Re(0001) on SrVO3(110) (cubic perovskite structure)
functional: r2SCAN+rVV10
remark: the interface didn't stay intact
separation work: 1.80 J m-2
effective work of adhesion min(W$_{sep}$, 2γ_metal): 1.80 J m-2
angle of contact: 116 °
interfacial distance: 1.29 angstrom

CuNbO$_{3}$(110) deposited on TbNiSb(110)
functional: r2SCAN+rVV10
ideal work of separation (W$_{sep}$): 1.39 J m-2
shortest interatomic distance across the interface: 1.98 angstrom
interfacial dipole: 1.44 eV

K(110) bonded to SrO(001) (rock salt structure)
functional: r2SCAN+rVV10
remark: this method failed a lab check: a work of adhesion's change between two substrates
separation work: 0.23 J m-2
effective work of adhesion min(W$_{sep}$, 2γ_metal): 0.23 J m-2

I4/mcm Ta2Si(211) on Fm-3m LaTe(100)
functional: r2SCAN+rVV10
ideal work of separation (W$_{sep}$): 1.81 J m-2
shortest interatomic distance across the interface: 2.82 angstrom
work function difference (Ta$_{2}$Si minus LaTe): 1.71 eV

Ti$_{2}$O$_{3}$(0001) deposited on MnPS$_{3}$(001)
functional: r2SCAN+rVV10
remark: this method failed a lab check: work of separation
ideal work of separation (W$_{sep}$): 1.69 J m-2

Fm-3m Au(111) on P4/mmm NbRu(101)
functional: r2SCAN+rVV10
ideal work of separation (W$_{sep}$): 3.31 J m-2
shortest interatomic distance across the interface: 2.71 angstrom
work function difference (Au minus NbRu): 0.86 eV

Mo$_{3}$B$_{2}$(100) deposited on YCuO$_{2}$(11$\bar{2}$2)
functional: r2SCAN+rVV10
remark: this method failed a lab check: work of separation
ideal work of separation (W$_{sep}$): 2.63 J m-2

ZrB$_{12}$(110) deposited on Ca$_{2}$Ga$_{2}$O$_{5}$(010)
functional: r2SCAN+rVV10
remark: this method failed a lab check: work of separation
ideal work of separation (W$_{sep}$): 2.65 J m-2

BeO(11$\bar{2}$0) deposited on SrCaSi(001)
functional: r2SCAN+rVV10
ideal work of separation (W$_{sep}$): 0.506 J m-2
shortest interatomic distance across the interface: 2.28 angstrom
interfacial dipole: 0.503 eV

PbSe(100) deposited on SnTe(100)
functional: r2SCAN+rVV10
ideal work of separation (W$_{sep}$): 0.649 J m-2
shortest interatomic distance across the interface: 3.03 angstrom
interfacial dipole: -0.211 eV

CdF$_{2}$(110) deposited on cubic CdSe(110)
functional: r2SCAN+rVV10
ideal work of separation (W$_{sep}$): 0.531 J m-2
shortest interatomic distance across the interface: 2.19 angstrom
interfacial dipole: -0.880 eV

Zr$_{2}$InN(0001) deposited on InP(111)B, fit 2
functional: r2SCAN+rVV10
remark: this method failed a lab check: work of separation
ideal work of separation (W$_{sep}$): 3.76 J m-2

cubic CdS(110) deposited on ScAlN$_{2}$(010) [wurtzite (10-10)]
functional: r2SCAN+rVV10
ideal work of separation (W$_{sep}$): 1.46 J m-2
shortest interatomic distance across the interface: 2.16 angstrom
interfacial dipole: 1.87 eV

P42/mnm MgF2(101) on P42/mnm GeO2(101), fit 2
functional: r2SCAN+rVV10
ideal work of separation (W$_{sep}$): 2.40 J m-2
shortest interatomic distance across the interface: 1.98 angstrom
interfacial dipole: -0.890 eV

I-42m Cu2HgSiTe4(001) on I41/amd Mg2NF(001)
functional: r2SCAN+rVV10
ideal work of separation (W$_{sep}$): 0.91 J m-2
shortest interatomic distance across the interface: 1.96 angstrom
interfacial dipole: 1.08 eV

LiTl(110) deposited on Ta$_{2}$Ni(110), fit 2
functional: r2SCAN+rVV10
ideal work of separation (W$_{sep}$): 2.63 J m-2
shortest interatomic distance across the interface: 2.80 angstrom
work function difference (LiTl minus Ta$_{2}$Ni): -0.331 eV